AlTi4N2S (P-6m2) by DFT (r2SCAN) -> absorption of a small sphere in water (400 to 700 nm) 16 μm²/μm³, absorption of a small sphere in water (700 to 1350 nm) 5.4 μm²/μm³
Pb₂Te₃ (No. 15) by r2SCAN+rVV10 -> vibrational free energy (50 K) 10 meV/atom, vibrational free energy (100 K) -2 meV/atom, vibrational free energy (200 K) -42 meV/atom, vibrational free energy (298 K) -94 meV/atom, vibrational free energy (600 K) -298 meV/atom, vibrational free energy (1000 K) -629 meV/atom
anatase (titanium(IV) oxide) by HSE06+D3 -> calculated least direct gap 4.06 eV, density 3.99 g/cm³, energy above competing phases -140 meV/atom; vs experiment: smallest direct gap = 3.5 eV (anatase), density = 3.84 g/cm³ (anatase)
Ta₂FeNiSn₂ (No. 122) by DFT (r2SCAN) -> volume 17.5 Å³ per atom
Y3Fe2Al4 (P-1) by DFT (r2SCAN) -> resistivity times mean free path along worst axis 30.4 ×10⁻¹⁶ Ω m², spin polarisation of current 44 %
Ag₃PdBr₆Cl₂ (No. 12) by r2SCAN+rVV10 -> colour CIELAB (L*) 53, colour CIELAB (a*) 11, colour CIELAB (b*) 5, colour CIELAB (C*) 12
AgZnInSe3 (Cm), Zn on Ag's site, in the growth that favours it most by r2SCAN+rVV10 with HSE06 band edges -> formation energy with Fermi level in mid gap 0.22 eV
MnAlB (No. 65), cell parameters taken from MnGaB by optB86b-vdW -> calculated band gap 0.00 eV
Ra₂YBiO₆ (No. 225) by DFT (r2SCAN) -> mean Bader charge (Ra) 1.62 e, mean Bader charge (Y) 2.21 e, mean Bader charge (Bi) 2.59 e, mean Bader charge (O) -1.34 e
pseudocubic Si₃P₄ (No. 215) by DFT (r2SCAN) -> electronic permittivity 11.5, ionic permittivity 1.57, refractive index 3.40, birefringence 0.000, reflectance below the gap 0.297, electronic polarisability 24.4 Å³ per formula unit
K₃YF₇ (No. 8) by DFT (r2SCAN) -> volume 18.1 Å³ per atom
ytterbium dialuminide (YbAl₂) (No. 227), cadmium dopant on an aluminum site, 1/16 substitution by DFT (r2SCAN) -> lattice constant a 7.858 Å, mean distance from the doped site to its 6 nearest neighbours 2.810 Å, change in volume per atom 1.286 %